## PtZrSnSe$_{6}$ (space group P312, no. 149)
r2SCAN+rVV10 results
unit-cell edge length a: 6.489 angstrom
lattice parameter c: 6.305 angstrom
ρ: 6.348 g/cc
avg. NN distance r$_{NN}$: 2.576 angstrom

## TmNiGa$_{2}$ (space group Cmcm, no. 63)
DFT-r2SCAN results
absolute value of the nuclear quadrupole coupling constant of gallium: 25.1 MHz
highest zero-field quadrupole resonance frequency of the Ga nuclei: 12.6 MHz

## SrNbPSe$_{2}$ (space group P4/mmm, no. 123)
SevenNet-l3i5 (machine-learned potential) results
remark: without LO-TO splitting
highest-frequency Γ mode without LO–TO splitting: 268 cm^-1

## orthorhombic B₆CuS₂ (space group Cmce, No. 64), temperature: 300
Boltzmann equation in PET-MAD, on a structure that the potential relaxed and DFT didn't results
MLIP-BTE average phonon linewidth normalized by frequency at 300 K: 18.55 %

## SmCoSb$_{2}$ (space group P4/nmm, no. 129)
DFT-r2SCAN results
electric field gradient V$_{zz}$ at Co: -2.15 ×10²¹ V/m²
Co-site field-gradient asymmetry parameter: 0.95
absolute value of the nuclear quadrupole coupling constant of cobalt: 21.8 MHz
highest zero-field quadrupole resonance frequency of the Co nuclei: 4.22 MHz

## V$_{4}$NiPd (space group Cmmm, no. 65), ε$_{biax}$ = +3% in the (001) plane
DFT-HSE06 results
lowest zone-center optical phonon frequency (negative if imaginary): 59.06 cm^-1

## La4In3Ge (space group Pmm2)
DFT-r2SCAN results
remark: metallic, and in good metals electrons carry most of the heat
B/G: 1.86
longitudinal acoustic velocity: 3.76 km/s
transverse speed of sound: 2.10 km/s
average speed of sound: 2.34 km/s
T$_{Debye}$: 220 K
κ$_{ph}$,min: 0.44 W/m·K

## MoCo$_{2}$ (space group Cmcm, no. 63)
DFT-r2SCAN results
bare plasma frequency ω$_{pl}$: 2.81 eV
rms band velocity at the Fermi level: 2.62 ×10⁵ m/s
ρ$_{0}$ × λ: 18.3 ×10⁻¹⁶ Ω m²
ħω_p,min: 2.00 eV
highest plasma frequency ω$_{p}$ in any direction: 3.53 eV
resistivity–mean free path product along the best axis: 12.5 ×10⁻¹⁶ Ω m²

## InGaN$_{2}$ (space group Pc, no. 7), neutral H$_{i}$, relative to the pure elements, supercell of 32 atoms
PET-OMat-S+D3(BJ) (machine-learned potential) results
E$_{f}$: 0.83 eV

## AgCoO$_{3}$ (space group P-1, no. 2)
r2SCAN+U results
electron effective mass for density of states calculations: 4.6 m_0
effective conduction band density of states (300 K): 2.4e+20 cm^-3
energy separation to the next conduction band: 0.52 eV
m$_{h}$: 2.3 m_0
hole DOS mass m$_{dh}$: 3.5 m_0
effective density of states at the valence band edge at 300 K: 1.7e+20 cm^-3

## rock-salt ScAs (space group Fm-3m, no. 225)
DFT-r2SCAN results
ħΩ_p: 2.6 eV
rms Fermi velocity √⟨v_F²⟩: 0.71 ×10⁶ m/s
logarithmic moment ω$_{ln}$ of the Eliashberg function: 23 meV
λ-weighted rms phonon frequency √⟨ω²⟩: 26 meV
product λ⟨ω²⟩ of electron-phonon coupling strength and mean-square phonon energy: 72 meV²
phonon energy at 50% of the integrated e-ph coupling strength λ: 28 meV

## Ag3VCl7 (space group Cm)
DFT-HSE06 results
calculated minimum direct energy gap: 1.39 eV

## 2H-WSe$_{2}$ (space group P6$_{3}$/mmc, no. 194), Ni$_{W}$, in the growth limit that most favours this defect
r2SCAN+rVV10 with HSE06 band edges results
remark: further charges may be stable
defect formation energy E^f for a mid-gap Fermi level: 2.58 eV

## LaRhGe$_{3}$ (space group I4mm, no. 107)
r2SCAN+rVV10+SOC results
volume: 19.6 Å3/atom

## CoB (space group Pnma), +1.6% biaxial strain in the (001) plane, other dimensions held
DFT-r2SCAN results
remark: without LO-TO splitting
highest-frequency Γ mode without LO–TO splitting: 691 cm^-1

## Na$_{2}$BCl$_{5}$ (space group Cm, no. 8)
r2SCAN+rVV10 results
E above hull: 91 meV per atom
cohesive energy E$_{c}$: 3.46 eV/atom
ρ: 1.87 g/cc